Simulation summary

Within HSEsol, tetragonal MgCdZn2Te4 (I-42m) is found to have a cell volume V of 490.4 Å³ and a number of atoms in the cell of 16.